- orthorhombic La-Ag compound La₆Ag₅ (Immm): r2SCAN colour parameter L* 78, redness (a*) 1, color parameter b* 5, CIELAB chroma C* 5
- Ba2SrZn3 (P4/mmm): r2SCAN colour parameter L* 82, redness (a*) -1, color parameter b* -4, CIELAB chroma C* 4
- rhombohedral Sc-Ni-Cu-Ag compound Sc₄NiCu₂Ag (R-3m): r2SCAN colour parameter L* 67, redness (a*) 7, color parameter b* 3, CIELAB chroma C* 8
- tetragonal Zr-Pt-Zn compound Zr₆PtZn (I4/mmm): r2SCAN colour parameter L* 83, redness (a*) 0.00, color parameter b* 7, CIELAB chroma C* 7
- La2PdCu (Amm2): r2SCAN colour parameter L* 76, redness (a*) -1, color parameter b* 12, CIELAB chroma C* 12